DFT results

Task: estimate the r2SCAN+rVV10 result for LaPO4 in P21/c.
Answer: magnetic moment per formula unit 0.00 μB

Q: What does v2-sregTM give for Fe5Pt4Mn in P4/m (remark: another spin order may be lower)?
A: The magnetic moment per formula unit is 19.13 μB.

Q: What does r2SCAN+rVV10 give for AlIn3P4 in P-43m?
A: The magnetic moment per formula unit is 0.00 μB.

Q: What does rVV10 give for InNi2Np2 in P4/mbm (remark: not the ground state)?
A: The magnetic moment per formula unit is 7.00 μB.

Task: estimate the r²SCAN result for Cu2AgPS4 in Pmn21.
Answer: magnetic moment per formula unit 0.00 μB

Task: estimate the r²SCAN result for TiScLiO4 in P4322.
Answer: magnetic moment per formula unit 0.00 μB

Task: estimate the HSE06 result for Sn4AgCo15 in P4/mmm (remark: another spin order may be lower).
Answer: magnetic moment per formula unit 27.34 μB

Q: What does r²SCAN give for NbNF in Imma?
A: The magnetic moment per formula unit is 0.00 μB.

Task: estimate the r²SCAN result for Al5InMn3 in Amm2.
Answer: magnetic moment per formula unit 1.31 μB

Q: What does r²SCAN give for Ra2SrMoO6 in R-3?
A: The magnetic moment per formula unit is 0.00 μB.

Q: What does r²SCAN give for Cu2GeO5 in P21/m?
A: The magnetic moment per formula unit is 0.00 μB.

Task: estimate the LDA result for RuTh3Sb3 in I-4m2.
Answer: magnetic moment per formula unit 0.00 μB